DFT results

With r2SCAN meta-GGA, we obtain for Cr₃GeC [Cmcm, no. 63] a crystallographic density Dx of 6.77 g cm⁻³, a decomposition energy (negative if stable) of -6 meV per atom, an energy of cohesion of 4.43 eV per atom and a total DOS at the Fermi energy of 0.45 per eV per atom.

Calculations on In3ICl2 [I4/mmm] with r²SCAN+rVV10 yield a mean atomic volume of 34.8 Å^3/atom.

Calculations on a dilute Ni solute in YPd5Al2 [I4/mmm] with r2SCAN meta-GGA (remark: it replaces Pd) yield an E_sol at the solubility limit of 0.29 eV and a solute-induced volume change of -3.8 Å³ per solute atom.

Calculations on BaMg₂P₂ [P3̄m1, no. 164] with r²SCAN+rVV10 yield a highest AO figure of merit for longitudinal acoustic waves of 5.14 10⁻¹⁵ s³/kg, a largest Brillouin scattering figure of merit n⁷p²/ρv of 468 10⁻⁹ m² s/kg, a mean refractive index change per unit pressure of 5.25 10⁻³ per GPa and a max. stress optical coefficient (SOC) of 17.6 per TPa.